## Cu₃Ta (P4/mmm, #123)
EAM (force field) results
remark: doubtful: it relaxed to a cell whose proportions differ from the given one's by over 8%
unit cell volume (4 atoms): 52.40 Å³

## PbMn3Br8 (R-3m)
r2SCAN+U+rVV10 results
unit cell volume (hexagonal axes, Z = 3): 1051 Å³
volume per atom: 29.20 Å³

## PdIr₃La₂Si₄ (P4̄m2, #115)
PBEsol+U results
unit cell volume (10 atoms): 174.9 Å³
volume per atom: 17.49 Å³

## CuAgBa₂ (R3m, #160)
DFT-HSE06 results
unit cell volume (hexagonal axes, 12 atoms): 483.4 Å³